Calculated properties

Crystal & Symmetry & Case & Theory & Electron band mass [m_e] \\
\hline
Cu$_{2}$KRbC$_{4}$ & P$\bar{4}$m2, tetragonal & - & MGGAC & 0.45 \\
FeRb$_{2}$O$_{4}$ & Pnma, orthorhombic & - & r2SCAN+U & 6.40 \\
GaInAg$_{2}$Br$_{4}$I$_{4}$ & P1, triclinic & - & r2SCAN meta-GGA & 0.53 \\
Sr8AsP3Br4 & R-3m & - & r2SCAN+rVV10 & 0.46 \\
ZrTlS$_{2}$Cl & P2$_{1}$/m, monoclinic & - & r2SCAN+rVV10 & 1.10 \\
TbTeI & Pmmn & - & r2SCAN+rVV10 & 0.73 \\
Ni$_{7}$Ba$_{6}$F$_{26}$ & Immm, orthorhombic & - & r2SCAN+U & 9.90 \\
TaAsO$_{5}$ & P4/nmm, tetragonal & - & r2SCAN+D3(BJ) & 0.89 \\
NpLiClF$_{4}$ & C2/m, monoclinic & - & r2SCAN meta-GGA & 19.00 \\
MgLa$_{2}$O$_{4}$ & Cmce, orthorhombic & - & r2SCAN meta-GGA & 1.00 \\
Ca$_{2}$B$_{2}$SiO$_{7}$ & P$\bar{4}$2$_{1}$m, tetragonal & -1% axial strain in the [100] direction & DFT-LDA & 0.60 \\
ZnCaBaO$_{3}$ & Cmcm, orthorhombic & - & r2SCAN meta-GGA & 0.43 \\